Computed values

Compound; Space group; System; Theory; Remark; Result
Rb2H7P3O9; P-1, no. 2; electron carriers; r2SCAN + SOC; -; "Seebeck coefficient α for a doping density of 1e+18/cm³ at 900 K -704 μV/K; Seebeck coefficient α for a doping density of 1e+19/cm³ at 900 K -506 μV/K; Seebeck coefficient α for a doping density of 1e+20/cm³ at 900 K -308 μV/K; Seebeck coefficient α for a doping density of 1e+21/cm³ at 900 K -110 μV/K"
CaCu2Si2 (calcium copper silicide); I4/mmm, no. 139; electron carriers; r2SCAN + SOC; The undoped crystal's own electrons and holes change the coefficient by 10 μV/K or more up to 10²¹ per cm³ at 300 K, up to 10²¹ at 600 K and up to 10²¹ at 900 K, and the second set's often at heavier doping and lower temperature too. Those values, of which some even have their sign reversed, hang on the overlap, and on giving electrons and holes the same relaxation time. r2SCAN can close a real gap; "Seebeck coefficient α for a doping density of 1e+18/cm³ at 900 K 4 μV/K; Seebeck coefficient α for a doping density of 1e+19/cm³ at 900 K 4 μV/K; Seebeck coefficient α for a doping density of 1e+20/cm³ at 900 K 4 μV/K; Seebeck coefficient α for a doping density of 1e+21/cm³ at 900 K 5 μV/K"
SrTiN2 (strontium titanium nitride); P4/nmm, no. 129; electron carriers; r2SCAN + SOC; The undoped crystal's own electrons and holes change the coefficient by 10 μV/K or more up to 10¹⁸ per cm³ at 900 K, and the second set's often at heavier doping and lower temperature too. Those values hang on the gap, and on giving electrons and holes the same relaxation time. r2SCAN usually makes a gap too narrow. HSE06 gives these bands a gap of 1.94 eV; "Seebeck coefficient α for a doping density of 1e+18/cm³ at 900 K -549 μV/K; Seebeck coefficient α for a doping density of 1e+19/cm³ at 900 K -362 μV/K; Seebeck coefficient α for a doping density of 1e+20/cm³ at 900 K -167 μV/K"
intermetallic RuGa2; Fddd, no. 70; electron carriers; HSE06 + SOC; -; "Seebeck coefficient α for a doping density of 1e+18/cm³ at 900 K 219 μV/K; Seebeck coefficient α for a doping density of 1e+19/cm³ at 900 K -237 μV/K; Seebeck coefficient α for a doping density of 1e+20/cm³ at 900 K -417 μV/K; Seebeck coefficient α for a doping density of 1e+21/cm³ at 900 K -229 μV/K"
germanium(IV) sulfate (Ge(SO4)2); C2/c, no. 15; electron carriers; r2SCAN + SOC; -; "Seebeck coefficient α for a doping density of 1e+18/cm³ at 900 K -677 μV/K; Seebeck coefficient α for a doping density of 1e+19/cm³ at 900 K -480 μV/K; Seebeck coefficient α for a doping density of 1e+20/cm³ at 900 K -286 μV/K; Seebeck coefficient α for a doping density of 1e+21/cm³ at 900 K -122 μV/K"
KHoS2 (potassium holmium sulfide); R-3m, no. 166; electron carriers; r2SCAN + SOC; -; "Seebeck coefficient α for a doping density of 1e+18/cm³ at 900 K -681 μV/K; Seebeck coefficient α for a doping density of 1e+19/cm³ at 900 K -483 μV/K; Seebeck coefficient α for a doping density of 1e+20/cm³ at 900 K -288 μV/K; Seebeck coefficient α for a doping density of 1e+21/cm³ at 900 K -119 μV/K"
ScInSnF6; P3m1; electrons; HSE06 + SOC; -; "Seebeck coefficient α for a doping density of 1e+18/cm³ at 900 K -681 μV/K; Seebeck coefficient α for a doping density of 1e+19/cm³ at 900 K -484 μV/K; Seebeck coefficient α for a doping density of 1e+20/cm³ at 900 K -296 μV/K; Seebeck coefficient α for a doping density of 1e+21/cm³ at 900 K -147 μV/K"
ZnGeSe2; P3m1; electrons; HSE06 + SOC; -; "Seebeck coefficient α for a doping density of 1e+18/cm³ at 900 K -643 μV/K; Seebeck coefficient α for a doping density of 1e+19/cm³ at 900 K -447 μV/K; Seebeck coefficient α for a doping density of 1e+20/cm³ at 900 K -265 μV/K; Seebeck coefficient α for a doping density of 1e+21/cm³ at 900 K -125 μV/K"